r²SCAN+U predicts that BF3Fe3O3 [No. 176] (at a temperature of 600 K) has a frequency ω at which the normalized cumulative κL reaches 50% of 65 cm-1 and a frequency ω at which the normalized cumulative κL reaches 90% of 216 cm-1.
r²SCAN+rVV10 predicts that As2Ca2Mg [No. 36] (at a temperature of 300 K) has a frequency ω at which the normalized cumulative κL reaches 50% of 54 cm-1 and a frequency ω at which the normalized cumulative κL reaches 90% of 127 cm-1.